With r2SCAN+SOC, we obtain for Ir2PdGa3 (P4/mmm) a density of states within about 0.2 eV of the Fermi level of 0.227 states/eV per atom. With DFT-HSE06, we obtain for NbYP2 (R-3m) a density of states within about 0.2 eV of the Fermi level of 0.291 states/eV per atom and a mean Fermi velocity of 5.308 10⁵ m/s. Calculations on ordered GaP0.5Sb0.5 (R3m) with MS-PBEl yield a density of states within about 0.2 eV of the Fermi level of 0.024 states/eV per atom. Calculations on NbRb2I6 (Fm-3m) with DFT-PBEsol yield a density of states within about 0.2 eV of the Fermi level of 0.910 states/eV per atom, a shear modulus (Hill average) of 6.13 GPa, a Young's modulus (Hill average) of 15.94 GPa, an elastic constant C11 of 18.22 GPa, an elastic constant C12 of 10.71 GPa and an elastic constant C44 of 8.52 GPa. Calculations on Heusler SnCo2Nb with DFT-r2SCAN yield a density of states within about 0.2 eV of the Fermi level of 0.410 states/eV per atom, a mean Fermi velocity of 3.241 10⁵ m/s, a spin polarisation near the Fermi level of 91.94 % and a largest spin moment on one atom of 1.440 μB. With PBEsol+SOC, we obtain for TiZrCN (R3m) a density of states within about 0.2 eV of the Fermi level of 0.312 states/eV per atom and a mean Fermi velocity of 6.464 10⁵ m/s. With LAK, we obtain for Co2ZrSb2 (P-3m1) a density of states within about 0.2 eV of the Fermi level of 0.665 states/eV per atom. Calculations on FeMn3Ni3 (R3m) (on the lattice of FePt3Ni3) with DFT-PBEsol yield a density of states within about 0.2 eV of the Fermi level of 1.344 states/eV per atom, a spin polarisation near the Fermi level of -1.07 % and a largest spin moment on one atom of 3.117 μB.